Computed values

AlGaIn4Sb6 (P3m1)
functional: PET-OMAD-S (machine-learned potential)
unit cell volume: 391.5 Å³
number of formula units Z: 1

Li2S2Sr (I41/amd)
functional: HSE06
unit cell volume: 454.3 Å³
number of atoms in the cell: 20

Li6NBr3 (P21/c)
functional: r²SCAN
unit cell volume: 354.6 Å³
number of formula units Z: 2
volume per atom: 17.73 Å³

Pt12Si5 (I4/m)
functional: r²SCAN
unit cell volume (34 atoms): 501.8 Å³

Cu3Nb2O8 (P-1)
functional: r²SCAN+U
unit cell volume (Z = 1): 162.0 Å³

LiClO3 (C2/m)
functional: r²SCAN+rVV10
unit cell volume (20 atoms): 278.0 Å³

Ir5Rh7 (Cmmm)
functional: r²SCAN
unit cell volume: 333.8 Å³
number of formula units Z: 2

AgIn4Zn3Zr4 (Imm2)
functional: HSE06
unit cell volume: 476.4 Å³
number of formula units Z: 2

NiSn2O5 (Cc)
functional: r²SCAN+U+rVV10
unit cell volume: 374.7 Å³
number of formula units Z: 4

IrS3Sn (P21/m)
functional: r²SCAN+rVV10
unit cell volume: 201.4 Å³
number of atoms in the cell: 10

Se4Sn3Te2 (P-3m1)
functional: r²SCAN+rVV10
unit cell volume (9 atoms): 254.8 Å³

Al5Ni2Ru3 (P4/mmm)
functional: PBEsol
unit cell volume: 126.5 Å³
number of formula units Z: 1